Calculated properties

compound  symmetry  theory  result
TlZnRhI$_6$  P312, No. 149  PBEsol  volume of the conventional unit cell 321.2 Å³; number of atoms in the cell 9
NdFeAuSi$_3$  P$\bar{6}$m2, No. 187  MACE-MPA-0 (machine-learned potential)  cell volume 99.18 Å³; number of formula units Z 1
D022 TaAl$_3$  -  PBEsol  unit cell volume 124.6 Å³; number of atoms in the cell 8
PbCd$_3$Se$_2$S$_2$  C2, No. 5  SevenNet-0+D3(BJ) (machine-learned potential)  unit cell volume (16 atoms) 463.7 Å³; volume per atom 28.98 Å³
CsCu$_3$Se$_2$  P$\bar{3}$m1, No. 164  r2SCAN  volume of the conventional unit cell 178.1 Å³; number of atoms in the cell 6
Y$_2$ScSi$_6$  P6/mmm, No. 191  HSE06  cell volume 164.8 Å³; number of formula units Z 1
HfCd  P4/mmm, No. 123  r2SCAN  conventional cell volume (2 atoms) 41.56 Å³; volume per atom 20.78 Å³
CaTiO$_3$  Pbcm, No. 57  r2SCAN  unit cell volume 448.8 Å³; number of formula units Z 8; volume per atom 11.22 Å³
ordered AlAs$_{0.375}$Sb$_{0.625}$  R3m, No. 160  MACE-MPA-0 (machine-learned potential)  conventional cell volume (hexagonal axes, 48 atoms) 1310 Å³; volume per atom 27.28 Å³
Zr$_2$B  C2/m, No. 12  SevenNet-l3i5 (machine-learned potential)  unit cell volume (12 atoms) 206.0 Å³; volume per atom 17.17 Å³
Ga$_3$SbSe$_2$Te$_4$  Pm, No. 6  rev-vdW-DF2  cell volume V 282.1 Å³; number of atoms in the cell 10; volume per atom 28.21 Å³
MgZr2O5  C2/m  r2SCAN  unit cell volume (Z = 2) 200.8 Å³
TiSiO$_4$  P$\bar{3}$m1, No. 164  r2SCAN  cell volume V (12 atoms) 242.0 Å³; volume per atom 20.17 Å³
CdGeTeO$_6$  P312, No. 149  r2SCAN-L  cell volume V 109.3 Å³; number of atoms in the cell 9
HfVNiSi$_2$  I$\bar{4}$m2, No. 119  PBEsol  cell volume (10 atoms) 142.6 Å³; volume per atom 14.26 Å³
Ag3Se4Cl  R3m  r2SCAN  volume of the unit cell (hexagonal axes, Z = 3) 653.3 Å³